Fe2Ga2S5 (space group P63/mmc); r²SCAN+rVV10; unit cell volume (Z = 2): 338.9 Å³; volume per atom: 18.83 Å³
Rh3B (space group Cmcm); r2SCAN; unit cell volume (Z = 4): 192.0 Å³; volume per atom: 12.00 Å³
Li2InGaSe2Te2 (space group C2); HSE06; unit-cell volume: 447.9 Å³; number of formula units Z: 2; volume per atom: 27.99 Å³
AlZnCuSb2 (space group Pmmm); PBE+D3(BJ); unit-cell volume: 105.7 Å³; number of atoms in the cell: 5